Q: What does r²SCAN give for Li2Ti2O5 (lithium dititanate) in C2/m?
A: The magnitude of C_Q(Ti) is 16.9 MHz and the highest ν_NQR(Ti) is 3.25 MHz.

Task: estimate the r²SCAN result for Ti6N in P-31c.
Answer: atomic volume 15.4 A^3/atom

Task: estimate the r²SCAN result for W2CoIr in P4/mmm.
Answer: net magnetic moment μ 0.00 μB/atom

Q: What does r²SCAN give for SrZn2Ga6 in P4/mmm?
A: The EFG tensor eigenvalue V_zz for Sr is -0.93 ×10²¹ V/m², the strontium electric field gradient (EFG) asymmetry parameter is 0.00, the magnitude of C_Q(Sr) is 6.84 MHz, the highest ν_NQR(Sr) is 1.14 MHz, the EFG tensor eigenvalue V_zz for Zn is -3.84 ×10²¹ V/m² and the zinc electric field gradient (EFG) asymmetry parameter is 0.00.

Q: What does HSE give for BaPbS3 in Pnma?
A: The calculated bandgap is 0.49 eV.

Task: estimate the HSE result for V_O-F_O in bixbyite yttria.
Answer: charge-state transition level (+2/+3) referenced to the VBM 2.80 eV, charge-state transition level (+2/+3) under the CBM 2.86 eV, charge-state transition level (+1/+2) referenced to the VBM 3.87 eV, charge-state transition level (+1/+2) under the CBM 1.79 eV, charge-state transition level (0/+1) referenced to the VBM 5.01 eV and charge-state transition level (0/+1) under the CBM 0.65 eV

Task: estimate the GGA-PBEsol result for WSi in P213.
Answer: density of electronic states g(E) within roughly 0.2 eV on either side of the Fermi level 0.574 states/eV per atom, modulus of rigidity (Hill average) 144.8 GPa, VRH-averaged elastic modulus E 364.4 GPa, c11 447.6 GPa, c12 153.6 GPa and c44 143.3 GPa

Task: estimate the r2SCAN+rVV10 result for MnTiTe2 in Pmna.
Answer: crystallographic density D_x 5.82 g/cc, signed distance to the hull of all other phases (positive above) 83 meV per atom, energy of cohesion 3.96 eV per atom and density of states at the Fermi level 0.39 per eV per atom

Task: estimate the r2SCAN+rVV10 result for Ga2SbP in P-4m2.
Answer: minimum Ga–P interatomic distance 2.41 Å and minimum Ga–Sb interatomic distance 2.59 Å

Q: What does r²SCAN give for BaHfN2 in P4/nmm (at 600 K)?
A: The phonon thermal conductivity is 3.2 W m-1 K-1, the lattice thermal conductivity κ_pure of isotopically pure material is 3.2 W m-1 K-1, the lattice thermal conductivity at a grain size of 100 nm is 2.7 W m-1 K-1, the phonon thermal diffusivity D_ph is 1.5 mm²/s, the ρc_v is 2.18 MJ/(m³ K) and the heat-capacity-weighted anharmonic linewidth-to-frequency ratio in percent is 4.0.

Task: estimate the r2SCAN+DMFT at 600 K with U = 6.2 eV and a fixed double counting result for ScZr2NbFe8 in R3m (u: 6.2, double counting: fixed, bands: r2scan, kelvin: 600).
Answer: relative DMFT spectral weight of the magnetic ions at the poorer gap edge (taken as 0 for no gap or a gap set by a wide band) 0.00 %

Task: estimate the r2SCAN+rVV10 result for CsHgPuSe3 in Cmcm.
Answer: depth of the opposite-spin VBM below the overall VBM 1.17 eV and energy of the other spin channel's band edge above the conduction band minimum 0.22 eV

Task: estimate the r²SCAN result for KMoO2(AsO4) in Pnma.
Answer: formation energy relative to the convex hull 0.0 meV per atom, energy of cohesion 4.82 eV per atom and crystallographic density D_x 4.08 g/cc

Q: What does r²SCAN give for CsBi(CO3)2 in C2/c?
A: The formation energy relative to the convex hull is 12 meV per atom, the energy of cohesion is 5.12 eV per atom, the crystallographic density D_x is 4.88 g/cc and the formation enthalpy with spin-orbit coupling is -1.542 eV per atom.

Q: What does r2SCAN + spin-orbit coupling give for electrons in Rb2Hg2PdBr8 in C2/m?
A: The Seebeck coefficient S at T = 600 K and doping concentration 1e+18 cm⁻³ is -706 uV/K, the Seebeck coefficient S at T = 600 K and doping concentration 1e+19 cm⁻³ is -507 uV/K, the Seebeck coefficient S at T = 600 K and doping concentration 1e+20 cm⁻³ is -308 uV/K and the Seebeck coefficient S at T = 600 K and doping concentration 1e+21 cm⁻³ is -99 uV/K.

Q: What does r²SCAN give for L10 FeNi in P4/mmm?
A: The crystallographic density D_x is 8.52 g/cc, the signed distance to the hull of all other phases (positive above) is -8 meV per atom, the energy of cohesion is 4.76 eV per atom and the density of states at the Fermi level is 0.61 per eV per atom.
Experiment gives FeNi (tetrataenite, P4/mmm) a density of 8.28 g/cm³.